Computed values

GeSi4 in I4_1/a, neutral Si monovacancy (VSi), in the silicon-rich limit, using a cell of 40 atoms | vdW-DF3-opt1 (remark: doubtful: it includes the strain energy of another functional's geometry) | E_form: 3.32 eV
Ta2NiSe7 in C2/m, neutral Ta vacancy, site 4i at 0.27 0 0.91, Ta-rich | r2SCAN+rVV10 | E_form: 4.49 eV
disodium calcium diphosphate in P-1, neutral Na monovacancy (VNa) (4-fold site), vs. pure elements, 48 atoms/cell | HSE06 hybrid DFT (remark: doubtful: it includes the strain energy of another functional's geometry) | E_form: 5.47 eV
MgPt5As in P4/mmm, neutral Mg monovacancy (VMg), at the Mg-rich extreme | r2SCAN meta-GGA | E_form: 3.95 eV
In7P2As2Sb3 in I-4m2, neutral As interstitial, 28-atom cell, from the pure elements | r2SCAN+SOC (remark: doubtful: it includes the strain energy of another functional's geometry) | E_form: 2.35 eV
Mg2CdZn3O6 in Pm, neutral Zn monovacancy (VZn) (site 3 of 3), vs. pure elements, 24 atoms/cell | HSE06 hybrid DFT (remark: doubtful: it includes the strain energy of another functional's geometry) | E_form: 7.01 eV
Nb2VSi2 in P4/mbm, neutral Si monovacancy (v_{Si}), vs. pure elements, 30 atoms/cell | HSE06 hybrid DFT (remark: doubtful: it includes the strain energy of another functional's geometry) | E_form: 2.78 eV
InGa7P8 in Amm2, neutral P monovacancy (VP) (site 3 of 4), vs. pure elements, 32 atoms/cell | PET-MAD-S 1.6 (machine-learned potential) | E_form: 3.58 eV